Simulation summary

## K2PbO2 in P-1, F on O's site
r²SCAN, against HSE06's band edges results
EC − ED of the dopant: 1.23 eV
depth of the deepest CTL from the closest band edge: 1.23 eV